First-principles data

Sc2TlP3 [P-6m2, #187]; PBEsol; unit cell volume (6 atoms) 119.4 Å³
MnInBr2F [P4/mmm, #123]; r²SCAN+U+rVV10; unit cell volume (Z = 1) 119.8 Å³
Ir3Cu [Pmmm, #47]; HSE06; unit cell volume 54.01 Å³; number of formula units Z 1
La3FeN4 [Pmmm, #47]; r2SCAN; unit cell volume (8 atoms) 126.7 Å³
Pd3Au3Ag3In4Sn2 [R3]; HSE06; unit cell volume (hexagonal axes, Z = 3) 909.0 Å³
KMg4As3 [R-3m, #166]; PBEsol; unit cell volume (hexagonal axes) 595.4 Å³; number of atoms in the cell 24
Ir2CoNi [I-4m2, #119]; r2SCAN; unit cell volume 98.22 Å³; number of atoms in the cell 8
La4Al3FeC4N4 [I-42m, #121]; PBEsol; unit cell volume (32 atoms) 412.7 Å³
Hf4AlSiC2 [P-6m2]; rSCAN; unit cell volume 128.1 Å³; number of formula units Z 1
Ho2NiB10 [Pbam, #55]; r2SCAN; unit cell volume 251.4 Å³; number of formula units Z 2
MgCd2Te3 [Cc]; r²SCANh; unit cell volume (24 atoms) 830.4 Å³
Pb3Si3N8 [P-6]; PET-OMAD-S (machine-learned potential); unit cell volume 190.8 Å³; number of formula units Z 1; volume per atom 13.63 Å³
Ti [Fm-3m]; PBE; unit cell volume (4 atoms) 69.32 Å³
Sn3Pb3S2Se4 [C2, #5]; PET-OMAD-S (machine-learned potential); unit cell volume 634.2 Å³; number of atoms in the cell 24
Rb2In3Sb3Te [Cm]; r²SCAN+rVV10; unit cell volume 1343 Å³; number of atoms in the cell 36
ZrPd2Mg [P63/mmc, #194]; PET-OMAD-S (machine-learned potential); unit cell volume 140.1 Å³; number of formula units Z 2
W3Mo2S5Se5 [Cm, #8]; r²SCAN+D3(BJ)-ATM; unit cell volume 586.5 Å³; number of formula units Z 2
Be2Ag4SiGeTe8 [Amm2, #38]; PBEsol; unit cell volume 887.1 Å³; number of formula units Z 2
AuPd2SnBi [P3m1]; r2SCAN; unit cell volume 115.5 Å³; number of formula units Z 1
CsBO2 [Cmc21]; r²SCAN+rVV10; unit cell volume (Z = 4) 285.9 Å³
Zr2Ta2Si3Ge [Pm, #6]; PET-MAD-S 1.6 (machine-learned potential); unit cell volume 138.3 Å³; number of atoms in the cell 8
Hg5PbS3Se3 [P3m1, #156]; r2SCAN; unit cell volume 351.0 Å³; number of atoms in the cell 12
CsLaTi2O6 [P4/mmm, #123]; r2SCAN; unit cell volume (10 atoms) 126.4 Å³
Na2CN2 [C2/m, #12]; r2SCAN; unit cell volume (Z = 2) 126.9 Å³; volume per atom 12.69 Å³
SrCoF6 [R-3m, #166]; r²SCAN+U; unit cell volume (hexagonal axes) 291.6 Å³; number of formula units Z 3
IrCu2 [C2/m]; r2SCAN; unit cell volume 151.0 Å³; number of formula units Z 4
Cs2NaCo(CN)6 [Fm-3m, #225]; r²SCAN+rVV10; unit cell volume 1254 Å³; number of atoms in the cell 64
K2MgSnTe4 [I-42m, #121]; r²SCAN+rVV10; unit cell volume (Z = 2) 539.5 Å³
Zr2NbTi3Ge2Si [Amm2, #38]; PBEsol; unit cell volume (Z = 2) 304.2 Å³
HfPtGe [P63mc]; r2SCAN; unit cell volume 106.2 Å³; number of formula units Z 2; volume per atom 17.70 Å³
ZnHg2SeTe2 [P3m1, #156]; r2SCAN; unit cell volume (6 atoms) 186.9 Å³; volume per atom 31.16 Å³
hexagonal PtSn; SevenNet-0 (machine-learned potential); unit cell volume (Z = 2) 83.71 Å³; volume per atom 20.93 Å³